Calculations on Mg5NiO6 [C2/m] (at 300 K) with r²SCAN+U yield a wavenumber below which vibrational modes carry 50% of the heat current of 106 cm⁻¹ and a wavenumber below which vibrational modes carry 90% of the heat current of 353 cm⁻¹.

With r²SCAN+rVV10, we obtain for monoclinic MnSbS2Br [No. 12] (at 300 K) a wavenumber below which vibrational modes carry 50% of the heat current of 39 cm⁻¹ and a wavenumber below which vibrational modes carry 90% of the heat current of 117 cm⁻¹.

With r2SCAN, we obtain for trigonal Ba2SrO3 [No. 164] (at 300 K) a wavenumber below which vibrational modes carry 50% of the heat current of 64 cm⁻¹ and a wavenumber below which vibrational modes carry 90% of the heat current of 313 cm⁻¹.

Calculations on orthorhombic KNd2CuS4 [No. 63] (at 600 K) with r2SCAN yield a wavenumber below which vibrational modes carry 50% of the heat current of 40 cm⁻¹ and a wavenumber below which vibrational modes carry 90% of the heat current of 102 cm⁻¹.

With r2SCAN, we obtain for monoclinic Ge2P2S6 [No. 14] (at 300 K) a wavenumber below which vibrational modes carry 50% of the heat current of 34 cm⁻¹ and a wavenumber below which vibrational modes carry 90% of the heat current of 98 cm⁻¹.

With r2SCAN, we obtain for Heusler Co2MnGe (at 300 K) a wavenumber below which vibrational modes carry 50% of the heat current of 155 cm⁻¹ and a wavenumber below which vibrational modes carry 90% of the heat current of 226 cm⁻¹.

Calculations on güggenite (Cu2MgO3) (at 300 K) with r2SCAN yield a wavenumber below which vibrational modes carry 50% of the heat current of 64 cm⁻¹ and a wavenumber below which vibrational modes carry 90% of the heat current of 225 cm⁻¹.

With r2SCAN, we obtain for hexagonal Y3WO6(BO3) [No. 173] (at 300 K) a wavenumber below which vibrational modes carry 50% of the heat current of 54 cm⁻¹ and a wavenumber below which vibrational modes carry 90% of the heat current of 203 cm⁻¹.